Computed values

- BaCu2SbAs [P4/nmm]: DFT-r2SCAN electrons per atom (filled shells, Ba 5p) 6.0, band centre from the Fermi level (filled shells, Ba 5p) -13.33 eV, electrons per atom (filled shells, Cu 3d) 9.8, band centre from the Fermi level (filled shells, Cu 3d) -2.96 eV, electrons per atom (filled shells, Sb 5s) 1.7, band centre from the Fermi level (filled shells, Sb 5s) -9.41 eV